| crystal | symmetry | method | cohesive energy per volume by diffusion Monte Carlo [eV/Å³] |
|---|---|---|---|
| monoclinic B$_{2}$O$_{3}$ | Cc | derived from r²SCAN and from diffusion Monte Carlo on cohesion (with LDA's fixed nodes) | 0.905 |